First-principles data

r²SCAN+rVV10 with HSE06 band edges gives O on As's site in Ca3In2As4 [Pnnm] (site 4g at 0.26 0.57 0) a no. of unpaired electrons for defect charge +1 of 0.00, a no. of unpaired electrons for defect charge 0 of 1 and a no. of unpaired electrons for defect charge -1 of 0.00.
r²SCAN+DMFT at 600 K with a fixed double counting predicts that Cu3La3Ni2 [P-62m] (double counting: fixed, bands: r2scan, kelvin: 600) has a DMFT magnetic-ion character of the band-edge states (lesser of the two edge values, 0 if there is no gap or a broad band defines it) of 0.00 %.
r²SCAN gives CsF3RbTl [P21/m] an energy above the convex hull of 63 meV per atom, an E_coh of 3.50 eV/atom, a mass per unit volume of 5.39 g/cm3 and a formation energy E_f calculated with spin–orbit coupling (SOC) of -2.452 eV/atom.
r²SCAN+rVV10 predicts that AgSbSrTe3 [P21/m] has an electron effective mass along the b axis of 0.12 mₑ, an electron effective mass at 5° from the a axis of 0.34 mₑ and a m_e* (5° from c*) of 4.3 mₑ.
HSE gives Cd6Se5Te3Zn2 [P3m1] a ΔH_f of -0.7 eV/atom.
r²SCAN gives Cl3H4NPb [R3] (at 12 GPa) (remark: without LO-TO splitting) a top zone-centre optical mode of 3297 1/cm.
r²SCAN gives MgZrO3 [R3c] a r2SCAN electronic dielectric constant of 4.02.
r²SCAN predicts that magnesium dinitrate [Pa-3] has a phonon free energy F_ph(50 K) of 108 meV per atom, a phonon free energy F_ph(100 K) of 106 meV per atom, a phonon free energy F_ph(200 K) of 97 meV per atom, a phonon free energy F_ph(298 K) of 82 meV per atom, a phonon free energy F_ph(600 K) of 6 meV per atom and a phonon free energy F_ph(1000 K) of -142 meV per atom.